Simulation summary

| crystal | space group | method | plasma frequency [eV] | rms Fermi velocity [×10⁵ m/s] | resistivity times mean free path [×10⁻¹⁶ Ω m²] | lowest plasma frequency [eV] | highest plasma frequency [eV] | resistivity times mean free path along best axis [×10⁻¹⁶ Ω m²] |
|---|---|---|---|---|---|---|---|---|
| trigonal Mg$_{3}$Sc$_{9}$O$_{2}$ | P$\bar{3}$m1 | DFT-r2SCAN | 2.18 | 2.07 | 22.5 | 1.82 | 2.34 | 19.4 |
| tetragonal IrCoCaP$_{2}$ | I$\bar{4}$m2 | DFT-r2SCAN | 2.86 | 3.75 | 24.3 | 2.54 | 3.40 | 18.2 |